First-principles data

CdPb3O4 (P4mm), nanosheet, 2-layer-thick film; PET-MAD-S 1.6+D3(BJ) (machine-learned potential); cleavage energy E_cl 0.4 J m⁻²
HfTaSe2Te2 (Pm), nanosheet, 1 monolayer; PBE+D3(BJ); cleavage energy E_cl 0.6 J m⁻²
ZrSnSe4 (P2/m), nanosheet, 2-layer-thick film; DFT-LDA; cleavage energy E_cl 0.3 J m⁻²
BiSbS3 (Cm), sheet, 1 layer; PBE+D3(BJ); cleavage energy E_cl 0.3 J m⁻²
epsilon-GaSe, nanosheet, 2-layer-thick film; PET-MAD-S 1.6+D3(BJ) (machine-learned potential); cleavage energy E_cl 0.3 J m⁻²
Ga2TeSe (R3m), sheet, 2 layers; DFT-LDA; cleavage energy E_cl 0.2 J m⁻²
CdTeMoO6 (P-42_1m), nanosheet, 1 monolayer; PBE+D3(BJ); cleavage energy E_cl 0.5 J m⁻²
ZnGeBr6 (R3), nanosheet, 2-layer-thick film; PET-MAD-S 1.6+D3(BJ) (machine-learned potential); cleavage energy E_cl 0.2 J m⁻²
ordered InSe0.5S0.5 (R3m), nanosheet, 4-layer-thick film; PET-OMAD-S+D3(BJ) (machine-learned potential); cleavage energy E_cl 0.6 J m⁻²
WS2 (P6_3/mmc), nanosheet, 3-layer-thick film; PET-OMat-S+D3(BJ) (machine-learned potential); cleavage energy E_cl 0.6 J m⁻²
monoclinic GaTe (C2/m), sheet, 2 layers; PBE+D3(BJ); cleavage energy E_cl 0.4 J m⁻²
WSSe (P3m1), nanosheet, 1 monolayer; PBE+D3(BJ); cleavage energy E_cl 0.6 J m⁻²
NiSnO2Cl2 (Pmm2), sheet, 2 layers; rev-vdW-DF2; cleavage energy E_cl 0.4 J m⁻²
Mo2TeS3 (Cm), sheet, 2 layers; PBE+D3(BJ); cleavage energy E_cl 0.6 J m⁻²
Zr3TaTe8 (P2/m), sheet, 1 layer; PBE+D3(BJ); cleavage energy E_cl 0.6 J m⁻²
Cr2F3Cl3 (R3), nanosheet, 1 monolayer; LDA+U; cleavage energy E_cl 0.2 J m⁻²